Computed values

Within r²SCAN, OsCd₂Na₃O₆ [C2/m] is found to have a net spin moment of 0.00 μB per atom.